First-principles data

## monoclinic Ti2CoY2N5 [No. 12]
r2SCAN results
unit cell volume (20 atoms): 272.0 Å³
volume per atom: 13.60 Å³

## Ta2GeC [P3m1]
r2SCAN+SOC results
unit cell volume (Z = 1): 68.12 Å³

## rhombohedral PtF3 [No. 167]
HSEsol results
remark: doubtful: it relaxed to a cell whose proportions differ from the given one's by over 8%
unit cell volume (hexagonal axes): 358.1 Å³
number of formula units Z: 6

## triclinic K5NO6H4 [No. 1]
HSE06+D3 results
unit cell volume (Z = 1): 234.7 Å³